First-principles data

| Compound | Symmetry | Case | Method | Remark | Result |
|---|---|---|---|---|---|
| Rb2Tl2HgBr6 | C2/m | - | r2SCAN+rVV10 | - | effective electron mass m*_e (∥ [101]) 0.82 m_e; b-axis electron effective mass 1.2 m_e; electron m* at 6° relative to [101̄] 26 m_e |
| CaTe2O5 | P21/c | Sb on Te's site, site 4e at 0.35 0.14 0.49 | DD-RSH-CAM | further charges may be stable | (-/+) level relative to the valence band maximum 2.46 eV; (-/+) level's depth below the conduction band minimum 3.73 eV |
| Pb4SSe3 | R-3m | - | HSE06 | - | calculated E_g 0.8 eV |
| Mn3N | Amm2 | - | r²SCAN | - | elastic modulus c44 93.9 GPa; elastic modulus c55 88.3 GPa; elastic modulus c66 60.9 GPa |
| Ti₂IrCu | P4/mmm, #123 | 193Ir Mössbauer spectrum | r²SCAN | - | Ir isomer shift δ (vs. Ir metal) 2.04 mm/s |
| La2PdTe3 | Pnma | - | r2SCAN+rVV10 | - | cell volume per atom 29 Å^3/atom |
| Ce2Ir5B2 | R-3m | - | r²SCAN | - | ρλ product along the least favorable axis 40.5 ×10⁻¹⁶ Ω m²; spin polarization of the current -57 % |
| VNiZn | Pmmn, #59 | - | r²SCAN | - | ⟨q_Bader⟩(V) 0.62 e; ⟨q_Bader⟩(Ni) -0.69 e; ⟨q_Bader⟩(Zn) 0.07 e |
| Mg₄RhGe | C2/c, #15 | - | r²SCAN | - | ε_2^inter(3 eV) 13; ε_2^inter(5 eV) 4.5 |
| La15Ge9O | P63mc | - | r²SCAN | - | ΔE_f -1.0 eV/atom |
| Ta2V3Fe | R-3m | - | r²SCAN | - | net magnetization 0.0 μ_B/atom |
| iron(III) antimonate (FeSbO₄) | Cmmm, #65 | - | Meep, on r2SCAN+U with the gap of HSE06 | - | 365 nm extinction ratio as a wire-grid polarizer 0.3 dB; wire-grid transmittance T at λ = 365 nm 96 % |